Calculated properties

When VP$_4$ (C2/c) (-0.8% biaxial strain parallel to (100)) is calculated with PBEsol+DMFT, the calculated electronic band gap is 0.00 eV.
We ran rVV10 on C$_3$I$_3$N$_3$ (R$\bar{3}$c) and found that its calculated electronic band gap is 2.29 eV.
We ran r2SCAN+rVV10 on Cs4SnTe4 (P-43n) and found that its calculated electronic band gap is 2.02 eV.
We ran HSEsol on Ge$_2$SnS$_2$Te (Cm) and found that its calculated electronic band gap is 0.48 eV.
When Li$_2$PdH$_4$ (I4/mmm) is calculated with PBEsol, the calculated electronic band gap is 0.00 eV.
When AgCoF3 (R-3c) is calculated with r2SCAN+U, the calculated electronic band gap is 2.03 eV.
When Mg3Zr2 (R-3m) (+3% biaxial strain in the (0001) plane, other dimensions held) is calculated with PBEsol, the calculated electronic band gap is 0.00 eV.
We ran HSE06 on CdZnGe$_2$P$_4$ (I$\bar{4}$) and found that its calculated electronic band gap is 1.86 eV.